First-principles data

crystal  space group  case  theory  remark  result
NbFeGe  Amm2  -  r²SCAN  -  elastic stiffness constant C44 83.9 GPa; elastic stiffness constant C55 121 GPa; elastic stiffness constant C66 123 GPa
Pt6Si5  P21/m  for T = 600 K  r²SCAN  metallic, and in good metals electrons carry most of the heat; by PBEsol, their part is 17 W/(m K) at 300 K; the lattice part leaves out scattering by electrons, so may be too high  κ_ph 1.1 W m⁻¹ K⁻¹; monoisotopic lattice thermal conductivity 1.1 W m⁻¹ K⁻¹; κ_ph with boundary scattering for 100 nm grains 0.97 W m⁻¹ K⁻¹; thermal diffusivity due to phonons 0.43 mm²/s; volumetric specific heat at constant volume 2.64 MJ/(m³ K); specific-heat-weighted anharmonic phonon linewidth in percent of frequency 7.6
molybdenum dioxydibromide (MoO2Br2)  Cc  -  r2SCAN + spin-orbit coupling  The undoped crystal's own electrons and holes change the coefficient by 10 μV/K or more up to 10¹⁸ per cm³ at 900 K, and the second set's often at heavier doping and lower temperature too. Those values hang on the gap, and on giving electrons and holes the same relaxation time. r2SCAN usually makes a gap too narrow. HSE06 gives these bands a gap of 1.98 eV  thermoelectric power of the undoped crystal along its lowest-resistivity direction at 900 K -141 μV K⁻¹; undoped Seebeck coefficient along the second-best conducting direction at 900 K -360 μV K⁻¹; thermoelectric power of the undoped crystal along its least conducting principal axis at 900 K 839 μV K⁻¹
HfZr2TiCu2  P4mm  -  r²SCAN  -  average Bader charge of Hf 0.39 e; average Bader charge of Zr 0.68 e; average Bader charge of Ti 0.92 e; average Bader charge of Cu -1.24 e
Ba11P10  Immm  -  HSE06  -  calculated direct gap E_g^dir 1.28 eV; calculated band gap with SOC 1.21 eV
C8H10N6O5  P21  -  r2SCAN + spin-orbit coupling  -  electronic band gap at the r2SCAN+SOC level 2.60 eV
ScAsTe  Pnma  -  r2SCAN+D4  -  E_f -1.13 eV/atom
PtTe5  Cmmm  -  r2SCAN+rVV10  -  Re ε_r at 633 nm wavelength -8.8; Im(ε) at 633 nm 26